Calculations on the phosphorus–magnesium complex (P_Si–Mg_Si) in β-silicon nitride with DFT-HSE06 yield an E_bind for EF at the VBM (isolated defects minus complex) of 0.57 eV, an E_bind for EF at midgap (isolated defects minus complex) of 1.52 eV and an E_bind for neutral pair from neutral constituents (isolated defects minus complex) of 5.20 eV.
Calculations on the silicon–silicon complex (Si_Sb–Si_Sb) in gallium antimonide-I with DFT-r2SCAN yield an E_bind for Si_Sb^{-1} + Si_Sb^{-1} -> (Si_Sb-Si_Sb)^{-2} (isolated defects minus complex) of -0.24 eV.
Calculations on the niobium–carbon complex (Nb_Zr–C_O) in monoclinic zirconia with PBE0 (remark: C_O–Nb_Zr(+7) may not be converged; C_O(+6) may not be converged) yield an E_bind for C_O^{+6} + Nb_Zr^{+1} -> (C_O-Nb_Zr)^{+7} (isolated defects minus complex) of -0.80 eV.
Calculations on Be on Si's site next to Ge on Si's site in 4H-SiC [P63mc] with DFT-HSE06 yield an E_bind for Be_Si^{0} + Ge_Si^{0} -> (Be_Si-Ge_Si)^{0} (isolated defects minus complex) of 0.00 eV, an E_bind for Be_Si^{-1} + Ge_Si^{0} -> (Be_Si-Ge_Si)^{-1} (isolated defects minus complex) of -0.01 eV and an E_bind for Be_Si^{-2} + Ge_Si^{0} -> (Be_Si-Ge_Si)^{-2} (isolated defects minus complex) of -0.01 eV.
With DFT-HSE06, we obtain for C on O's site next to Sn on Ga's site in beta-Ga2O3 [C2/m] an E_bind for C_O^{0} + Sn_Ga^{+1} -> (C_O-Sn_Ga)^{+1} (isolated defects minus complex) of 0.25 eV and an E_bind for C_O^{-2} + Sn_Ga^{+1} -> (C_O-Sn_Ga)^{-1} (isolated defects minus complex) of 1.56 eV.
With DFT-r2SCAN, we obtain for the beryllium–beryllium complex (Be_Ga–Be_Ga) in CuAu-I ordered InGaAs2 [P-4m2] (compositionally ordered alloy) (remark: Be_Ga–Be_Ga(-2) can rearrange into a lower defect) an E_bind for Be_Ga^{-1} + Be_Ga^{-1} -> (Be_Ga-Be_Ga)^{-2} (isolated defects minus complex) of -0.29 eV.
With DFT-HSE06, we obtain for F on O's site next to P on Si's site in α-quartz SiO2 [P3221] (remark: the host may rearrange around F_O(0)) an E_bind for neutral pair from neutral constituents (isolated defects minus complex) of 4.54 eV.
With DFT-HSE06, we obtain for the hydrogen–arsenic complex (H_i–As_Ga) in ZB gallium arsenide an E_bind for As_Ga^{0} + H_i^{+1} -> (As_Ga-H_i)^{+1} (isolated defects minus complex) of 1.43 eV and an E_bind for As_Ga^{0} + H_i^{-1} -> (As_Ga-H_i)^{-1} (isolated defects minus complex) of 1.03 eV.